We ran r²SCAN on Ga₂Ag₂Sc in R3̄m and found that its width of the hyperbolic frequency range is 0.00 eV and its mean interband ε″ (800–2500 nm) is 34.
We ran r2SCANh on HgTb₂O₄ in C2/m (remark: 4f levels left out) and found that its theoretical energy band gap is 3.5 eV.
When Cl on O's site in MgTi2O2(PO4)2 in P21/c (site 4e at 0.23 0.16 1.0) is calculated with r2SCAN with HSE06 band edges (remark: further charges may be stable), the zero-phonon line energy E_ZPL for capture of a hole by the defect with charge 0 is 3.68 eV, the Franck–Condon shift for hole capture at charge 0 is 0.94 eV, the mean phonon energy Eph for capture of a hole by the 0 charge state is 94 meV, the lower limit on the Huang–Rhys factor for hole capture by a center of charge 0 is 10.0, the ΔEb (classical, nonradiative hole capture, q = 0) is 1.99 eV and the free-to-bound emission peak (radiative hole capture, initial q = 0) is 2.74 eV.
We ran r²SCAN on SrAl2Se4 in Fddd and found that its total magnetic moment per atom is 0.0 Bohr magnetons per atom.
We ran r2SCAN+U on Cr₂FeCuO₇ in P1 and found that its energy above the convex hull is 90 meV per atom and its mass per unit volume is 4.33 g cm⁻³.
We ran r2SCAN+rVV10 with HSE06 band edges on the P6/mmm NbAu₂(101̄0)/Fm3̄m RbCl(100) interface (remark: this method failed a lab check: a barrier's change between two metals on one substrate) and found that its electron injection barrier is 0.60 eV and its hole injection barrier is 5.69 eV.
We ran r2SCAN shifted to the HSE06 gap on Zn3Ga2Cr12S24 in I-4m2 and found that its theoretical absorption onset relative to the band gap is 0.44 eV, its threshold energy for direct absorption of 10 per micrometer is 2.60 eV, its direct optical absorption coefficient α at λ = 589 nm is 0.50 per μm and its ideal solar cell efficiency for a 0.5 μm thick absorber with direct absorption only is 16.2 %.
We ran r²SCAN on a (0 0 1)-oriented ZrHfAs₂Te₂ surface in Imm2 (outermost layer Te, subsurface Hf) and found that its vacuum work function is 5.5 eV.
We ran r²SCAN on AlSc₃ in Pm3̄m and found that its TCW is 363 K.
We ran r²SCAN on the 193Ir Mössbauer spectrum of Al₂IrCo₂FeHf₂ in P4̄m2 and found that its iridium isomer shift referenced to metallic iridium is 1.12 mm/s.
We ran SCAN on Ru₃Mo in Pmm2 (under uniaxial strain of +2% in the [010] direction, other dimensions fixed) and found that its theoretical energy band gap is 0.0 eV.
When In₃ZnY₃Ge₂ in P6̄2m is calculated with r²SCAN, the 4d-projected local density of states at the Fermi level per eV per yttrium atom is 0.67, the 3d-projected local density of states at the Fermi level per eV per zinc atom is 0.013, the 5s-projected local density of states at the Fermi level per eV per indium atom is 0.033, the 5p-projected local density of states at the Fermi level per eV per indium atom is 0.16, the 4s-projected local density of states at the Fermi level per eV per germanium atom is 0.013 and the 4p-projected local density of states at the Fermi level per eV per germanium atom is 0.19.
When IrO2 in P42/mnm (-1% uniaxial strain along [100]) is calculated with HSE06, the minimum optical phonon frequency ω_min at the Γ point (imaginary modes negative) is 191.1 cm-1.
When PbGe₃Se₄ in Pm is calculated with r2SCAN+rVV10, the shear modulus is 21 GPa and the Young's modulus is 51 GPa.
When lanarkite-type Pb₂O₅Se is calculated with r²SCAN, the average atomic basin volume of lead from Bader analysis is 22.9 Å^3, the average atomic basin volume of selenium from Bader analysis is 8.4 Å^3 and the average atomic basin volume of oxygen from Bader analysis is 15.7 Å^3.
We ran GGA-PBEsol on ZnBeS₂ in Pmn2₁ (remark: without LO-TO splitting) and found that its highest optical phonon frequency at Γ is 588 cm-1.
When Ac₂TbNa₃S₆ in C2/m is calculated with r2SCAN+rVV10, the electron m* (∥ b) is 0.46 m0, the electron effective mass along a direction 4° from [001] is 0.54 m0 and the conduction-band effective mass 4° off the bc-plane normal is 0.92 m0.
We ran r2SCAN+rVV10 on InLa₂SrO in P4/mmm and found that its bulk modulus K is 63 GPa.
We ran r2SCAN+D3(BJ) on HfZrTiS4Se2 in Cm and found that its mh* (harmonic average over directions) is 0.298 m0 and its ΔH_mix relative to Hf₂TiS₄Se₂ (Cm) and Zr₂TiS₄Se₂ (Cm) is -0.826 meV per atom.
When RhKRb₂F₆ in Fm3̄m is calculated with r²SCAN, the conduction-band effective mass is 3.70 m0.
We ran r²SCAN on Lu₃Si₅ on a Si(001) substrate and found that its interfacial energy is 0.831 J/m^2.
When BiRuHf in F4̄3m is calculated with r²SCAN, the volume per atom is 22 Å^3/atom.
When MgPb₄Se₅ in R3̄m is calculated with r2SCAN + spin-orbit coupling, the spin-orbit-induced spin splitting in the valence band is 0.00 meV, the valence-band spin-splitting coefficient α is 0.00 eV Å, the conduction band spin-splitting energy is 0.00 meV and the conduction band spin splitting parameter αc is 0.00 eV Å.
When UOSe (uranium oxide selenide) in P4/nmm is calculated with r²SCAN, the U spin moment magnitude (with SOC) is 1.62 Bohr magnetons and the net μ_spin (SOC) is 1.88 μB per formula unit.
We ran GGA-PBEsol on SnGe3S2Se2 in R3m (at 1.5 GPa) and found that its minimum optical phonon frequency ω_min at the Γ point (imaginary modes negative) is 50.70 cm-1.
We ran r²SCAN on IrBiO₄ in P2₁/c and found that its dNN(Ir–O) is 1.92 Å and its dNN(Bi–O) is 2.28 Å.
We ran r²SCAN on Ti2V2C3 in R3m (+1% biaxial strain in the (0001) plane) and found that its relative change in the (0001) interplanar spacing is -0.577 %.
We ran PBE0 on PdBaS₂ in Cmcm (-2% isotropic strain within the (001) plane) and found that its theoretical energy band gap is 2.3 eV.
When Zr₂YN₃ in I4/mmm is calculated with r2SCAN-L, the density of states within about 0.2 eV of the Fermi energy is 0.274 states/eV per atom.
We ran r²SCAN on Os₂RbCs₃O₈ in P3̄m1 and found that its volume per atom is 22 Å^3/atom.
When CdBaGe in P6₃/mmc is calculated with r²SCAN, the dNN(Cd–Ge) is 2.71 Å and the dNN(Ba–Cd) is 3.62 Å.
When K2NiF4-type distrontium titanate is calculated with SCAN (remark: doubtful), the conduction-band effective mass is 0.65 m0.